Simulation summary

dysprosium nickel borocarbide in I4/mmm was studied in r2SCAN, where its energy below which phonons contribute half of the electrical resistivity at 77 K equals 14 meV. Within r2SCAN, YPt5Sb in P4/mmm is found to have an energy below which phonons contribute half of the electrical resistivity at 77 K of 9.4 meV. Within PBEsol + spin-orbit coupling, Hf$_6$RhSb$_2$ in P$\bar{6}$2m is found to have an energy below which phonons contribute half of the electrical resistivity at 77 K of 10 meV. Within r2SCAN, Ti$_6$C$_2$N in P4$_2$/mnm is found to have an energy below which phonons contribute half of the electrical resistivity at 77 K of 26 meV. Ti$_2$Pd$_3$ in Cmcm was studied in r2SCAN, where its energy below which phonons contribute half of the electrical resistivity at 77 K equals 9.3 meV. YCuSb$_2$ in P4/nmm was studied in PBEsol + spin-orbit coupling, where its energy below which phonons contribute half of the electrical resistivity at 77 K equals 11 meV. Within r2SCAN, IrSn$_2$ in Fm$\bar{3}$m is found to have an energy below which phonons contribute half of the electrical resistivity at 77 K of 11 meV. Zr$_5$C$_3$N$_2$ in R$\bar{3}$m was studied in r2SCAN, where its energy below which phonons contribute half of the electrical resistivity at 77 K equals 23 meV. Ca$_2$Ir$_2$Cu in Immm was studied in PBEsol + spin-orbit coupling, where its energy below which phonons contribute half of the electrical resistivity at 77 K equals 11 meV. Within r2SCAN, BaIr$_2$B$_2$ in I4/mmm is found to have an energy below which phonons contribute half of the electrical resistivity at 77 K of 12 meV. Within r2SCAN, BaIrP in P2$_1$3 is found to have an energy below which phonons contribute half of the electrical resistivity at 77 K of 11 meV. Within PBEsol + spin-orbit coupling, hexagonal Laves phase CeOs$_2$ is found to have an energy below which phonons contribute half of the electrical resistivity at 77 K of 9.3 meV. Ni2TiIn in Fm-3m was studied in r2SCAN, where its energy below which phonons contribute half of the electrical resistivity at 77 K equals 7.4 meV. Cu$_6$ZnGe in P$\bar{6}$m2 was studied in r2SCAN, where its energy below which phonons contribute half of the electrical resistivity at 77 K equals 14 meV.